Calculated properties

We ran r2SCAN+rVV10 on TiC(100) [Fm-3m]/InGaAs2(100) [P-4m2] [zincblende (110)] and found that its minimum atom–atom distance between film and substrate is 2.00 Å and its potential step due to the interface dipole is 0.389 eV. When LaAlO3(01-12) [R-3c]/TiO2(112) [I4_1/amd], fit 2 is calculated with r2SCAN+rVV10, the minimum atom–atom distance between film and substrate is 1.76 Å. We ran r2SCAN+rVV10 on TiAl(001) [P4/mmm]/BaGeO3(001) [P2_12_12_1] and found that its minimum atom–atom distance between film and substrate is 2.00 Å and its potential step due to the interface dipole is 3.25 eV. We ran r2SCAN+rVV10 on P4/mmm CoPt(101) on Fm-3m Na2Te(111) and found that its minimum atom–atom distance between film and substrate is 2.83 Å and its potential step due to the interface dipole is 3.28 eV. When Fm-3m Al(111) on I4/mcm KInTe2(110), fit 2 is calculated with r2SCAN+rVV10, the minimum atom–atom distance between film and substrate is 3.26 Å and the potential step due to the interface dipole is 1.24 eV. When PtSn(10-11) [P6_3/mmc]/GeSe(100) [Pnma] is calculated with r2SCAN+rVV10, the minimum atom–atom distance between film and substrate is 2.42 Å and the potential step due to the interface dipole is 0.50 eV. When P-3m1 Co2AlSi2(01-11) on I4mm Pb2ZrTiO6(110) [perovskite (100)] is calculated with r2SCAN+rVV10, the minimum atom–atom distance between film and substrate is 1.73 Å and the potential step due to the interface dipole is 1.44 eV. When P63/mmc Ti(0001) on Ibam SiS2(100), fit 3 is calculated with r2SCAN+rVV10, the minimum atom–atom distance between film and substrate is 2.29 Å and the potential step due to the interface dipole is -0.419 eV. When Th(111) [Fm-3m]/Ga2S3(010) [Cc] is calculated with r2SCAN+rVV10, the minimum atom–atom distance between film and substrate is 2.71 Å. We ran r2SCAN+rVV10 on TiN(100) [Fm-3m]/Li2ZrF6(10-10) [P-31m] and found that its minimum atom–atom distance between film and substrate is 2.28 Å and its potential step due to the interface dipole is 0.370 eV. When Co2MnSn(110) [Fm-3m]/AlAs(110) [F-43m] is calculated with r2SCAN+rVV10, the minimum atom–atom distance between film and substrate is 2.34 Å and the potential step due to the interface dipole is 0.344 eV. When Pd3Sn(111) [Pm-3m]/Ho2O2Se(0001) [P-3m1] is calculated with r2SCAN+rVV10, the minimum atom–atom distance between film and substrate is 2.24 Å and the potential step due to the interface dipole is 1.02 eV. We ran r2SCAN+rVV10 on ZrC(100) [Fm-3m]/PrOCl(001) [P4/nmm] and found that its minimum atom–atom distance between film and substrate is 3.01 Å and its potential step due to the interface dipole is 0.32 eV. When Ta2Ni(211) [I4/mcm]/B6P(10-11) [R-3m] is calculated with r2SCAN+rVV10, the minimum atom–atom distance between film and substrate is 2.06 Å and the potential step due to the interface dipole is -0.95 eV. When ThNi2(10-11) [P6/mmm]/Cu2CdSiSe4(010) [Pmn2_1] is calculated with r2SCAN+rVV10, the minimum atom–atom distance between film and substrate is 2.33 Å and the potential step due to the interface dipole is -0.99 eV. When NdSF(001) [P4/nmm]/Cu2ZnSnS4(001) [I-4], fit 2 is calculated with r2SCAN+rVV10, the minimum atom–atom distance between film and substrate is 2.45 Å. We ran r2SCAN+rVV10 on HoHg(100) [Pm-3m]/BaHfN2(001) [P4/nmm] and found that its minimum atom–atom distance between film and substrate is 2.27 Å and its potential step due to the interface dipole is 3.04 eV. We ran r2SCAN+rVV10 on Pn-3m SiC2N4(100) on R3m Ga3PO7(11-20) and found that its minimum atom–atom distance between film and substrate is 1.66 Å. We ran r2SCAN+rVV10 on YSi2(001) [I4_1/amd]/AgCuS(010) [Cmcm] and found that its minimum atom–atom distance between film and substrate is 2.41 Å and its potential step due to the interface dipole is -0.82 eV. We ran r2SCAN+rVV10 on Fm-3m TaN(100) on P4/nmm BaHfN2(001) and found that its minimum atom–atom distance between film and substrate is 2.87 Å and its potential step due to the interface dipole is 1.34 eV. We ran r2SCAN+rVV10 on CuAlSe2(101) [I-42d]/Y3Al5O12(110) [Ia-3d] and found that its minimum atom–atom distance between film and substrate is 1.74 Å. When Mo(110) [Im-3m]/SeO2(100) [P4_2/mbc] is calculated with r2SCAN+rVV10, the minimum atom–atom distance between film and substrate is 1.89 Å and the potential step due to the interface dipole is -1.93 eV. When Cr2AlC(0001) [P6_3/mmc]/ZnS(110) [F-43m], fit 3 is calculated with r2SCAN+rVV10, the minimum atom–atom distance between film and substrate is 2.26 Å and the potential step due to the interface dipole is 0.385 eV. When P21/m NbSe3(10-1) on Pnma CuSbS2(001) is calculated with r2SCAN+rVV10, the minimum atom–atom distance between film and substrate is 2.50 Å and the potential step due to the interface dipole is -0.29 eV. When Fm-3m Pd(110) on P41212 SiO2(100), fit 4 is calculated with r2SCAN+rVV10, the minimum atom–atom distance between film and substrate is 2.13 Å. When Pnma Fe3C(011) on P41212 MgAs4(100) is calculated with r2SCAN+rVV10, the minimum atom–atom distance between film and substrate is 2.31 Å and the potential step due to the interface dipole is -0.307 eV. When LaSn3(110) [Pm-3m]/MgAl2O4(110) [Fd-3m] is calculated with r2SCAN+rVV10, the minimum atom–atom distance between film and substrate is 2.22 Å and the potential step due to the interface dipole is -0.352 eV. When MoO2(10-1) [P2_1/c]/AlInP2(100) [P-4m2] [zincblende (110)] is calculated with r2SCAN+rVV10, the minimum atom–atom distance between film and substrate is 1.67 Å and the potential step due to the interface dipole is -0.27 eV. When LaH2(110) [Fm-3m]/AlInAs2(112) [P-4m2] [zincblende (110)] is calculated with r2SCAN+rVV10, the minimum atom–atom distance between film and substrate is 2.78 Å and the potential step due to the interface dipole is -2.21 eV. We ran r2SCAN+rVV10 on Fe(110) [Im-3m]/MoSe2(0001) [P6_3/mmc] and found that its minimum atom–atom distance between film and substrate is 2.37 Å and its potential step due to the interface dipole is 0.32 eV. When Ti(10-10) [P6_3/mmc]/GeSe(100) [Pnma] is calculated with r2SCAN+rVV10, the minimum atom–atom distance between film and substrate is 2.47 Å and the potential step due to the interface dipole is -0.62 eV. When Pm-3m HoTl(111) on Fd-3m C(111) is calculated with r2SCAN+rVV10, the minimum atom–atom distance between film and substrate is 2.30 Å.